DFT results

Q: What does DFT-r2SCAN give for Li2B24C (P-4n2)?
A: The states at the Fermi level is 0.18 per eV per atom.

Q: What does DFT-HSE06 give for HgCs4P2S8 (P-1)?
A: The calculated least direct gap is 3.30 eV, the calculated band gap with spin-orbit coupling is 3.26 eV and the calculated least direct gap with spin-orbit coupling is 3.26 eV.

Task: estimate the DFT-r2SCAN result for C7H12ClNO3S (P-1).
Answer: r2SCAN gap without the coupling 3.43 eV

Q: What does HSE06+D3(BJ) give for BiInS3 (C2/m)?
A: The mean electron effective mass is 0.35 electron masses.